DFT results

CsKGe2H6 (No. 6); PBEsol; volume per atom: 18.4 Å^3/atom
Ti6CuTe2 (P-62m); SCAN; volume per atom: 17.3 Å^3/atom
InSb3Se6 (No. 160); HSE06+D3; volume per atom: 25.2 Å^3/atom
Pb4SSe2Te (No. 65); r²SCAN; volume per atom: 30.0 Å^3/atom
Mo2Pd3Au3 (Pmmm), 1 + 1 superlattice; EAM (force field); volume per atom: 16.4 Å^3/atom
Ca2Ir3Ge5 (No. 72); r²SCAN; volume per atom: 18.1 Å^3/atom
CH5NO2 (No. 7), P = 1 GPa; PBEsol+D3(BJ); volume per atom: 8.0 Å^3/atom
La2OsO5 (No. 87); r²SCAN; volume per atom: 15.1 Å^3/atom